DFT results

[MACE-MPA-0 (machine-learned potential)] Co1 Mo1 Ni1 (space group I4mm, no. 107): volume of the unit cell (Z = 2) = 75.02 Å³
[DFT-r2SCAN] In2 O8 Pb1 Pu1 (space group Cmmm, no. 65): volume of the unit cell = 325.0 Å³, number of atoms in the cell = 24
[DFT-PBEsol] TiCrGa6 (space group P4/mmm): volume of the unit cell = 118.5 Å³, number of atoms in the cell = 8
[DFT-PBEsol] barium bismuthate (space group P-1, no. 2): volume of the unit cell = 163.8 Å³, number of formula units Z = 2
[r2SCAN+D3(BJ)] Al2 Ca1 Pd4 Y1 (space group P-6m2, no. 187): volume of the unit cell = 149.1 Å³, number of formula units Z = 1, volume per atom = 18.64 Å³
[PET-OMAD-S (machine-learned potential)] Cl5 Cs2 In1 (space group I4mm, no. 107): volume of the unit cell (16 atoms) = 562.5 Å³, volume per atom = 35.16 Å³
[DFT-r2SCAN] CaWN3 (space group C2/m): volume of the unit cell = 289.4 Å³, number of formula units Z = 4, volume per atom = 14.47 Å³
[r2SCAN+rVV10] Ge1 Li1 Zn1 (space group P4/nmm, no. 129): volume of the unit cell (6 atoms) = 99.24 Å³
[PBE+U] cubic quadruple perovskite SrMn7O12: volume of the unit cell (40 atoms) = 427.6 Å³
[DFT-r2SCAN] Co1 Nb1 Y1 (space group P4/nmm, no. 129): volume of the unit cell = 118.2 Å³, number of atoms in the cell = 6, volume per atom = 19.70 Å³
[DFT-r2SCAN] Al1 Hg2 Li1 Se4 (space group I-42m, no. 121): volume of the unit cell (Z = 2) = 419.8 Å³
[r2SCAN+rVV10] As4 Ga2 Mg1 Si1 (space group I-42m, no. 121): volume of the unit cell = 366.2 Å³, number of formula units Z = 2
[DFT-PBE] As5 Ga3 In3 Sb1 (space group Pm, no. 6): volume of the unit cell = 332.2 Å³, number of formula units Z = 1, volume per atom = 27.69 Å³
[DFT-r2SCAN] Ba1 Cd1 Ga4 O8 (space group Imm2, no. 44): volume of the unit cell = 383.0 Å³, number of atoms in the cell = 28
[rVV10] HfPtS3Te (space group P3m1): volume of the unit cell = 138.7 Å³, number of formula units Z = 1
[DFT-PBEsol] Ir1 Ni1 Ru2 (space group P3m1, no. 156): volume of the unit cell (Z = 1) = 51.57 Å³
[DFT-r2SCAN] C1 Ga1 O1 Y1 (space group P6_3mc, no. 186): volume of the unit cell = 109.6 Å³, number of formula units Z = 2
[DFT-r2SCAN] C1 Si1 Sn1 Ta1 (space group Pmm2, no. 25): volume of the unit cell (4 atoms) = 67.54 Å³
[DFT-PBEsol] S8 V6 Y1 (space group R-3, no. 148): volume of the unit cell (hexagonal axes) = 713.7 Å³, number of atoms in the cell = 45
[DFT-r2SCAN] Al3 As1 In1 P3 (space group Pmm2, no. 25): volume of the unit cell (8 atoms) = 178.2 Å³
[DFT (LDA)] As1 Bi5 (space group Cm, no. 8): volume of the unit cell (Z = 2) = 387.4 Å³
[DFT-r2SCAN] F8 Rb2 Sn1 (space group C2/m, no. 12): volume of the unit cell (Z = 2) = 404.8 Å³
[DFT-PBEsol] gallium (space group R-3m, no. 166): volume of the unit cell (hexagonal axes, 9 atoms) = 159.5 Å³
[BEEF-vdW] Ga1 Sn1 Yb1 (space group P6_3/mmc, no. 194): volume of the unit cell = 312.8 Å³, number of atoms in the cell = 12